Simulation summary

TPSS gives Al₅NAs₂Sb₂ (space group Cm) a volume of the conventional unit cell of 465.3 Å³ and a number of atoms in the cell of 20.
DFT (PBE) predicts that Hf₄TaCuAu₄ (space group P4/n) has a cell volume of 375.4 Å³ and a number of formula units Z of 2.